{"formula": "double perovskite Sr₂GdNbO₆", "case": "Mössbauer signal from 155Gd nuclei", "xc": "r²SCAN", "δ(Gd) relative to the SmPd₃ source [mm/s]": 0.44, "Gd quadrupole coupling constant [mm/s]": 1.55, "Gd-site Vzz [×10²¹ V/m²]": 3.53, "EFG asymmetry parameter η at the Gd site": 0.24}
{"formula": "C₁₂H₂₄B₂F₈GdNa₅O₂₁", "sg": "No. 155", "case": "Mössbauer signal from 155Gd nuclei", "xc": "r²SCAN+rVV10", "δ(Gd) relative to the SmPd₃ source [mm/s]": 0.57, "Gd quadrupole coupling constant [mm/s]": -0.51, "Gd-site Vzz [×10²¹ V/m²]": -1.15, "EFG asymmetry parameter η at the Gd site": 0.00}
{"formula": "C₉H₁₅GdO₁₂", "sg": "No. 9", "case": "Mössbauer signal from 155Gd nuclei", "xc": "r²SCAN+rVV10", "δ(Gd) relative to the SmPd₃ source [mm/s]": 0.63, "Gd quadrupole coupling constant [mm/s]": 2.37, "Gd-site Vzz [×10²¹ V/m²]": 5.38, "EFG asymmetry parameter η at the Gd site": 0.33}
{"formula": "C₅H₉GdN₂O₈", "sg": "No. 20", "case": "Mössbauer signal from 155Gd nuclei", "xc": "r²SCAN+rVV10", "δ(Gd) relative to the SmPd₃ source [mm/s]": 0.58, "Gd quadrupole coupling constant [mm/s]": 4.12, "Gd-site Vzz [×10²¹ V/m²]": 9.36, "EFG asymmetry parameter η at the Gd site": 0.62}
{"formula": "tetragonal gadolinium dicarbide", "case": "Mössbauer signal from 155Gd nuclei", "xc": "r²SCAN", "δ(Gd) relative to the SmPd₃ source [mm/s]": 0.61, "Gd quadrupole coupling constant [mm/s]": -10.57, "Gd-site Vzz [×10²¹ V/m²]": -24.0, "EFG asymmetry parameter η at the Gd site": 0.00}